DFT results

Formula & Theory & Remark & Vibrational entropy at 300 K [k_B per atom] & Vibrational zero-point energy [meV atom⁻¹] \\
\hline
amorphous Fe$_{0.63}$B$_{0.14}$Co$_{0.13}$Hf$_{0.1}$ & r²SCAN & a learned potential made the glass & 3.36 & 42.7 \\